Simulation summary

With DFT-r2SCAN, we obtain for Cu3Au-type NbIr3 a Raman efficiency dS/dΩ of the most intense line of 0 ×10⁻⁹ per cm per sr and a total Raman efficiency S_tot of 0 ×10⁻⁹ per cm per sr.